Formula; Space group; Theory; Remark; ΔHf [eV/atom]; experimental value
CrO(PO₄); Cc, no. 9; r²SCAN+U; -; -2.08; -
Ni2PdZn4; I4/mmm; DFT-r2SCAN; -; -0.26; -
Pb₇SnSe₈; Fm3̄m, no. 225; r²SCAN-L; -; -0.65; -
Li₂Sr₃GeSe₂; P3̄m1, no. 164; DFT-r2SCAN; -; -1.40; -
Nd₂MoN₄; Fddd, no. 70; DFT-r2SCAN; -; -1.28; -
As₄SeS₃Cl₄; Cm, no. 8; rSCAN; doubtful: it includes the strain energy of another functional's geometry; -0.41; -
MgNbWO₆; P2₁2₁2, no. 18; r²SCAN+U; -; -2.73; -
BaPtN; P42/mmc; DFT-r2SCAN; -; -0.77; -
FePd6Au; Fm-3m; DFT-r2SCAN; -; -0.08; -
NiCu₃Al; R3m, no. 160; DFT-PBEsol; -; 0.00; -
tolbachite (CuCl₂); -; DFT-HSE06; -; -0.74; formation enthalpy -220.1 kJ/mol (298 K)
Gd₂Ta₂O₅N₂; I4₁22, no. 98; DFT-r2SCAN; -; -2.91; -
Y₂Ga₃; Fdd2, no. 43; DFT-r2SCAN; -; -0.70; -
TaCuGa₂; P4/mmm, no. 123; r²SCAN+D3(BJ)-ATM; -; -0.21; -
Tl4PbSe3; I4/mcm; r²SCAN+rVV10; -; -0.48; -
AgAuTe4; P2/c; r²SCAN0; -; -0.12; -
ScSiBi₄; P2/c, no. 13; r²SCAN+rVV10; -; -0.21; -
Sr₂Bi₂Cu₂S₄TeSe; Amm2, no. 38; DFT-r2SCAN; -; -0.96; -
In2NiCu; P4/mmm; PET-OMat-S (machine-learned potential); -; 0.02; -
Cs3ICl2; P-3m1; r²SCAN+rVV10; -; -2.11; -
Sc₂HfZrN₂O₄; C2, no. 5; DFT-r2SCAN; -; -2.95; -
Fe5Ni; P4/mmm; r²SCAN-L; "not the ground state; doubtful: it includes the strain energy of another functional's geometry"; 0.03; -
Fe₆IrAl; R3̄m, no. 166; r²SCAN+rVV10; doubtful: it includes the strain energy of another functional's geometry; -0.16; -
Mg₃HgO₄; P6̄m2, no. 187; r²SCAN-L; -; -2.04; -
YSc₃Fe₆Si₂; P3m1, no. 156; DFT-r2SCAN; -; -0.38; -
FeAl₂B₂; P4/mbm, no. 127; DFT-r2SCAN; -; -0.13; -
W₃MoSe₂Te₆; P3m1, no. 156; r²SCAN+rVV10; -; -0.25; -
AuAlF₅; P4/n, no. 85; r²SCAN-L; doubtful: it includes the strain energy of another functional's geometry; -2.32; -
Sc₂SiTe; P6₃/mmc, no. 194; DFT-r2SCAN; -; -1.09; -
TiAl₄C₄; P3̄m1, no. 164; DFT-r2SCAN; -; -0.34; -
Hf₂ZrIrN; Cmcm, no. 63; PET-OMat-S (machine-learned potential); -; -1.22; -
RbKAl₂Cl₈; R3̄, no. 148; r²SCAN+rVV10; -; -2.09; -